Calculated properties

At the PET-OMat-S (machine-learned potential) level, cubic MnCd$_{3}$Te$_{4}$ (space group P$\bar{4}$3m) (remark: not the ground state) shows a volume of the conventional unit cell (8 atoms) of 280.2 Å³ and a volume per atom of 35.02 Å³.
At the r2SCAN+rVV10 level, tetragonal Cs$_{2}$PaI$_{5}$F (space group I4mm) shows a volume of the conventional unit cell of 808.9 Å³ and a number of atoms in the cell of 18.
According to PET-OMAD-S (machine-learned potential), GaInAsSb (space group P2/m) has a volume of the conventional unit cell of 230.9 Å³ and a number of formula units Z of 2.
At the MACE-MPA-0 (machine-learned potential) level, W4Ru3Al (space group Pmmm) shows a volume of the conventional unit cell (8 atoms) of 120.7 Å³ and a volume per atom of 15.09 Å³.
According to r2SCAN meta-GGA, Pt8Ag (space group P-31m) has a volume of the conventional unit cell of 138.9 Å³, a number of atoms in the cell of 9 and a volume per atom of 15.43 Å³.
At the vdW-DF3-opt2 level, hexagonal NbP$_{2}$ (space group P6/mmm) shows a volume of the conventional unit cell (Z = 1) of 44.30 Å³ and a volume per atom of 14.77 Å³.
At the DFT (PBEsol) level, RbP3C5 (space group Amm2) shows a volume of the conventional unit cell (18 atoms) of 342.1 Å³.
At the optB88-vdW level, MgMoCl6 (space group R-3) shows a volume of the conventional unit cell (hexagonal axes) of 542.4 Å³ and a number of atoms in the cell of 24.
At the r2SCAN meta-GGA level, Co8Ge (space group I4/mmm) shows a volume of the conventional unit cell (Z = 2) of 200.7 Å³ and a volume per atom of 11.15 Å³.
At the DFT (PBE) level, HfZrN2 (space group Cm) shows a volume of the conventional unit cell of 380.8 Å³ and a number of atoms in the cell of 32.
According to DFT (PBEsol), rhombohedral LiOH (space group R3m) has a volume of the conventional unit cell (hexagonal axes) of 67.56 Å³, a number of atoms in the cell of 9 and a volume per atom of 7.507 Å³.
According to DFT (PBE), orthorhombic TaNbCN (space group Imm2) has a volume of the conventional unit cell (16 atoms) of 179.9 Å³.